Computed values

formula & symmetry & method & remark & result \\
\hline
LiMg$_2$Al$_2$NbSi$_2$O$_{12}$ & P2$_1$, monoclinic & DFT (r2SCAN) & - & magnetic moment per formula unit 0.00 μB \\
Li$_2$La$_5$Y$_3$Si$_6$O$_{24}$(O$_2$) & P3, trigonal & DFT (r2SCAN) & - & total spin moment 0.00 μB/formula unit \\
Na2PdS2 & Cmc21 & DFT (r2SCAN) & - & magnetic moment 0.00 μB/formula unit \\
Th$_2$AuSi$_3$ & Imm2, orthorhombic & r2SCAN+rVV10 & - & net magnetic moment 0.00 μB/formula unit \\
CoCu$_3$ & Fm$\bar{3}$m, cubic & DFT-PBE & another spin order may be lower & magnetic moment per formula unit 1.54 μB \\
Co2Pd3As & C2/m & DFT-PBE & another spin order may be lower & magnetic moment 3.20 μB/formula unit \\
CsHgBr$_3$ & P3$_1$21, trigonal & r2SCAN+rVV10 & - & total magnetization 0.00 μB per formula unit \\
RbIn(OH)$_4$ & C2, monoclinic & DFT-PBEsol & - & total magnetic moment per formula unit 0.00 μB \\